r²SCAN+rVV10 gives AgAu3Rb3 (Imm2) a net moment of 0.00 μB/atom.

r²SCAN+U gives CoIr2NiO6 (P-1) a net moment of 0.00 μB/atom.